Computed values

| formula | symmetry | method | result |
|---|---|---|---|
| K₂Li₄SbAs | Pmm2, no. 25 | AM05 | volume of the unit cell 204.1 Å³; number of formula units Z 1; volume per atom 25.51 Å³ |
| CrVCoSi | F-43m | GGA-PBEsol | volume of the unit cell (16 atoms) 177.9 Å³; volume per atom 11.12 Å³ |
| TiAuIn | F-43m | r²SCAN | volume of the unit cell 248.8 Å³; number of atoms in the cell 12 |
| Zr3Cu2Zn | Fd-3m | GGA-PBEsol | volume of the unit cell (96 atoms) 1616 Å³ |